Computed values

With DFT (PBE), we obtain for ScTlTe₂ in I4/mcm, tetragonal a unit-cell volume of 558.9 Å³ and a number of atoms in the cell of 16.
Calculations on K2Sn2S5 in C2/c with PBE0 yield a unit cell volume of 977.4 Å³ and a number of atoms in the cell of 36.
Calculations on LiMn4O8 in R-3m with DFT (PBEsol) yield a unit cell volume (hexagonal axes) of 409.8 Å³ and a number of formula units Z of 3.
With MACE-MPA-0 (machine-learned potential), we obtain for ordered Sn₀.₁Ge₀.₃Si₀.₆ in R3m, rhombohedral a unit-cell volume (hexagonal axes, 30 atoms) of 679.0 Å³.
With r2SCAN meta-GGA, we obtain for ErNbSi in I4/mmm, tetragonal a unit cell volume (12 atoms) of 241.8 Å³ and a volume per atom of 20.15 Å³.
Calculations on MgLiP in Pnma with MACE-MPA-0 (machine-learned potential) yield a volume of the conventional unit cell of 193.1 Å³, a number of formula units Z of 4 and a volume per atom of 16.09 Å³.
Calculations on NdAgSe2 in P-421m with r²SCAN+rVV10 yield a cell volume V of 209.4 Å³, a number of formula units Z of 2 and a volume per atom of 26.17 Å³.
Calculations on BiSb3Se3Te3 in Cm with PBE+D3(BJ) yield a unit cell volume (20 atoms) of 590.0 Å³ and a volume per atom of 29.50 Å³.